Computed values

RbClF (I4/mmm) / vdW-DF-cx / conventional cell volume 294.9 Å³ / number of atoms in the cell 12
PbZrTa2Se8 (Cm) / PBEsol / conventional cell volume 669.8 Å³ / number of formula units Z 2
GeSnO2I2 (P4mm) / r2SCAN+rVV10 / conventional cell volume 132.3 Å³ / number of atoms in the cell 6
ordered MgTe0.8S0.2 (I-4) / r2SCAN+rVV10 / conventional cell volume 617.0 Å³ / number of atoms in the cell 20
BiInS3 (P2_1/m) / r2SCAN+rVV10 / conventional cell volume (10 atoms) 248.4 Å³
Ca5NiCu4 (P2_1/m) / PBE / conventional cell volume 471.4 Å³ / number of formula units Z 2
LaFe2Ge2 (I4/mmm) / HSE06 / conventional cell volume 170.1 Å³ / number of atoms in the cell 10
beta-LaSc3(BO3)4 / r2SCAN / conventional cell volume (hexagonal axes) 667.8 Å³ / number of atoms in the cell 60
NiFe (P-6m2) / SevenNet-0 (machine-learned potential) / conventional cell volume 22.35 Å³ / number of formula units Z 1 / volume per atom 11.17 Å³
Ca2Pt2Ag (Immm) / r2SCAN / conventional cell volume 215.7 Å³ / number of formula units Z 2
V6CrOsRu4 (Immm) / PBEsol / conventional cell volume 310.6 Å³ / number of formula units Z 2
Sr2MgZnN (P4/mmm) / PBEsol / conventional cell volume 116.7 Å³ / number of formula units Z 1
RbBaAs (P-62m) / r2SCAN+rVV10 / conventional cell volume (9 atoms) 338.0 Å³
Sc4CN3 (Pm-3m) / r2SCAN+D3(BJ) / conventional cell volume (8 atoms) 92.58 Å³ / volume per atom 11.57 Å³
Ba2Li2STeF2 (P4mm) / PBEsol / conventional cell volume 173.7 Å³ / number of formula units Z 1
LiCoO2 (P-1) / r2SCAN / conventional cell volume 158.2 Å³ / number of atoms in the cell 20